First-principles data

r²SCAN gives Sr<sub>2</sub>Pt<sub>4</sub>GaAl<sub>3</sub> intermetallic (P-4m2) an elastic stiffness C11 of 146 GPa, an elastic stiffness C12 of 71.7 GPa, an elastic stiffness C13 of 94.2 GPa, an elastic stiffness C33 of 139 GPa, an elastic stiffness C44 of 37.2 GPa and an elastic stiffness C66 of 4.2 GPa.
PBEsol predicts that a (211) slab of iron aluminum carbide (Fe<sub>6</sub>Al<sub>2</sub>C) (Fm-3m) (remark: perhaps lowered by a distortion) has an E<sub>surf</sub> of 2.59 J/m2.
r²SCAN with HSE06 band edges predicts that Vac<sub>O</sub> in barium strontium tungsten oxide (Ba<sub>2</sub>SrWO<sub>6</sub>) (C2/m) (8j site at (0.04, 0.27, 0.32), most favorable growth conditions for the defect) (remark: further charges may be stable) has a ΔH<sub>f</sub> (E<sub>F</sub> = E<sub>VBM</sub> + E<sub>g</sub>/2) of -1.55 eV.
r²SCAN+U predicts that spinel GeNi<sub>2</sub>O<sub>4</sub> has a ρ of 6.03 g/cm^3 and a signed distance to the hull of all other phases (positive above) of -49 meV/atom.
MS2 gives W<sub>2</sub>Ru<sub>3</sub>Ir<sub>3</sub> intermetallic (P-6m2) a ΔE<sub>f</sub> of -0.30 eV/atom.
r²SCAN gives the (010) surface of AlSnF5 (P2/c) a surface ionization energy of 6.46 eV.
r²SCAN gives Y<sub>8</sub>PtZn<sub>2</sub> intermetallic (C2/m) a number of electrons in occupied 4d states per Y atom of 2.2, a DOS-weighted average of E − E<sub>F</sub> over occupied Y 4d states of -1.44 eV, a number of electrons in occupied 5d states per Pt atom of 8.9, a DOS-weighted average of E − E<sub>F</sub> over occupied Pt 5d states of -3.80 eV, a number of electrons in occupied 3d states per Zn atom of 9.9 and a DOS-weighted average of E − E<sub>F</sub> over occupied Zn 3d states of -7.27 eV.
r²SCAN+rVV10 gives indium aluminum chloride (InAlCl<sub>6</sub>) (C2) a hole effective mass m<sub>h</sub>* at 4° to the [101] axis of 1.8 mₑ, a b-axis hole effective mass of 4.1 mₑ and a hole effective mass m<sub>h</sub>* at 4° to the [10−1] axis of 7.6 mₑ.
r²SCAN + spin-orbit coupling gives holes in the valence band of calcium niobium oxide (CaNbO<sub>4</sub>) (P-1) (remark: The holes are so heavy that they may hop rather than move in bands, which the calculation assumes) a thermoelectric power at 300 K and a carrier density of 1e+18 cm⁻³ of 770 μV/K, a thermoelectric power at 300 K and a carrier density of 1e+19 cm⁻³ of 571 μV/K, a thermoelectric power at 300 K and a carrier density of 1e+20 cm⁻³ of 373 μV/K and a thermoelectric power at 300 K and a carrier density of 1e+21 cm⁻³ of 172 μV/K.
PBEsol predicts that S<sub>2</sub>SeTe<sub>3</sub>Zn<sub>6</sub> (P1) (under 4 GPa) has a direction-averaged hole mass m<sub>h</sub> (harmonic mean) of 0.277 mₑ.
r²SCAN+rVV10 with HSE06 band edges gives a film of M'-GdTaO<sub>4</sub>(001) on orthorhombic CaTiO<sub>3</sub>(010) (remark: 4f levels left out) a valence band offset ΔE<sub>v</sub> (positive if lower in CaTiO<sub>3</sub>) of -0.126 eV and a conduction band offset ΔE<sub>c</sub> (positive if lower in CaTiO<sub>3</sub>) of 1.55 eV.
r²SCAN gives lutetium copper oxide (LuCuO<sub>2</sub>) (P6<sub>3</sub>/mmc) a V/N of 14.5 Å^3/atom.
r²SCAN gives ZrPd<sub>6</sub>Pt<sub>5</sub> intermetallic (Immm) an energy width ΔE of the hyperbolic window of 0.00 eV and an average interband contribution to Im(ε) in the 800–2500 nm range of 67.
r²SCAN predicts that CaRuIrB₂ (I4̄m2) has an elastic stiffness C11 of 295 GPa, an elastic stiffness C12 of 82.9 GPa, an elastic stiffness C13 of 36.2 GPa, an elastic stiffness C33 of 130 GPa, an elastic stiffness C44 of 23.3 GPa and an elastic stiffness C66 of 155 GPa.
HSE06 predicts that FSeY (P6<sub>3</sub>/mmc) has a calculated minimum direct band gap of 3.59 eV, a calculated E<sub>gap</sub> with SO coupling of 2.55 eV and a calculated SOC-corrected minimum direct gap of 3.49 eV.
r²SCAN with HSE06 band edges predicts that the 6H-SiC(000-1)–RhGe interface (remark: this method failed its lab check) has a Schottky barrier Φ<sub>n</sub> of 0.91 eV and a Schottky barrier Φ<sub>p</sub> of 2.00 eV.
r²SCAN predicts that PdPtGa (Pnma) has a V/N of 14.8 Å^3/atom.
r²SCAN predicts that Mn9Fe (P4/mmm) has a total magnetic moment per atom of 0.57 μB per atom.
HSE06 predicts that NiCu intermetallic (Pm-3m) (constrained to the PdCu lattice) (remark: without LO-TO splitting) has a highest phonon wavenumber at q = 0 (without LO–TO splitting) of 191 cm⁻¹.
r²SCAN gives B<sub>2</sub>O<sub>6</sub>Sr<sub>3</sub> (R-3c) a maximum phonon wavenumber of 1329 cm⁻¹, a highest zone-center longitudinal optical phonon frequency of 1329 cm⁻¹, a phonon band center of 447 cm⁻¹, a Debye characteristic temperature from the first moment of the phonon spectrum of 858 K, a maximum phonon gap of 283 cm⁻¹ and a zero-point energy correction of 83.2 meV/atom.
HSE06 + spin-orbit coupling predicts that GaSb<sub>0.4375</sub>As<sub>0.5625</sub>/AlAs<sub>0.125</sub>P<sub>0.4375</sub>Sb<sub>0.4375</sub> on a (001) GaAs substrate has a conduction band offset ΔE<sub>c</sub> (positive if lower in GaSb0.4375As0.5625) of -0.204 eV, a valence band offset ΔE<sub>v</sub> (positive if lower in AlAs<sub>0.125</sub>P<sub>0.4375</sub>Sb<sub>0.4375</sub>) of 0.552 eV, a calculated band gap of GaSb0.4375As0.5625 of 0.866 eV and a calculated band gap of AlAs<sub>0.125</sub>P<sub>0.4375</sub>Sb<sub>0.4375</sub> of 1.21 eV.
r²SCAN + spin-orbit coupling gives magnesium mercury tin phosphide (MgHgSn<sub>2</sub>P<sub>4</sub>) (I-4) (remark: The undoped crystal's own electrons and holes change the coefficient by 10 μV/K or more up to 10¹⁸ per cm³ at 900 K, and the second set's often at heavier doping and lower temperature too. Those values hang on the gap, and on giving electrons and holes the same relaxation time. r2SCAN usually makes a gap too narrow. HSE06 gives these bands a gap of 1.33 eV) a σ/τ at zero doping and T = 600 K of 0.00032 ×10¹⁸ per Ω m s and a σ/τ at zero doping and T = 900 K of 0.015 ×10¹⁸ per Ω m s.
PBEsol gives gallium aluminum nitride (GaAl<sub>2</sub>N<sub>3</sub>) (P3m1) ((0001) biaxial strain, ε = +2%) a V/N of 11.1 Å^3/atom.
r²SCAN+rVV10 predicts that the (40-1) surface of Sb2Te3 (C2/m) has an E<sub>surf</sub> of 0.27 J/m2.
r²SCAN predicts that Al<sub>2</sub>Co<sub>2</sub>MnPt<sub>2</sub>Ti (P-4m2) has a titanium electric field gradient (V<sub>zz</sub>) of -0.20 ×10²¹ V/m², a η of the EFG at Ti of 0.00, an absolute value of eQV_zz/h at the titanium nucleus of 1.21 MHz, a highest-frequency Ti NQR line of 0.259 MHz, a manganese electric field gradient (V<sub>zz</sub>) of 0.32 ×10²¹ V/m² and a η of the EFG at Mn of 0.00.
HSE06 predicts that RbK₂Tl₃I₆ (C2/m) has a calculated E<sub>gap</sub> of 3.77 eV.
r²SCAN shifted to the HSE06 gap gives magnesium zinc arsenide (Mg<sub>2</sub>ZnAs<sub>2</sub>) (P3m1) a refractive index extrapolated to infinite wavelength of 3.25, a high-frequency dielectric constant of 10.6, a n(589 nm) of 3.79, an optical birefringence (λ → ∞) of 0.097, a Δn at 589 nm of 0.180 and an optical absorption edge at 1 μm⁻¹ (direct transitions only) of 1.55 eV.
LDA gives BaPt<sub>4</sub>Zn intermetallic (F-43m) a calculated E<sub>gap</sub> of 0.00 eV.
r²SCAN+rVV10 with HSE06 band edges gives Vac<sub>Dy</sub> in cesium terbium dysprosium sulfide (Cs<sub>3</sub>Tb<sub>2</sub>DyS<sub>6</sub>) (C2/m) (at the allowed chemical potentials that minimize its formation energy) (remark: further charges may be stable) an E<sub>f</sub>(q = +3, E<sub>F</sub> = E<sub>VBM</sub>) of 1.57 eV, an E<sub>f</sub>(q = +2, E<sub>F</sub> = E<sub>VBM</sub>) of 2.14 eV, an E<sub>f</sub>(q = +1, E<sub>F</sub> = E<sub>VBM</sub>) of 2.54 eV, an E<sub>f</sub>(q = 0, E<sub>F</sub> = E<sub>VBM</sub>) of 4.04 eV, an E<sub>f</sub>(q = -1, E<sub>F</sub> = E<sub>VBM</sub>) of 4.96 eV and an E<sub>f</sub>(q = -2, E<sub>F</sub> = E<sub>VBM</sub>) of 6.13 eV.
PBEsol gives silver aluminum telluride (AgAlTe<sub>2</sub>) (P-4m2) a bulk modulus B of 50 GPa.
r²SCAN predicts that the (112) surface of D022 VPt3 (I4/mmm) (ending in VPt3 over VPt3) has a work function φ of 5.16 eV.
r²SCAN with HSE06 band edges predicts that N<sub>O</sub> in cubic perovskite O<sub>3</sub>SiSr has a ZPL energy for electron capture by the 0 charge state of 2.54 eV, a relaxation energy for electron capture in charge state 0 of 1.27 eV, a mean phonon energy ħω for electron capture at q = 0 of 77 meV, a HR factor S, lower limit (e⁻ capture, charge state 0) of 16.5, a classical nonradiative multiphonon (NMP) barrier for electron capture in charge state 0 of 0.31 eV and an emission peak energy for radiative electron capture in charge state 0 of 1.26 eV.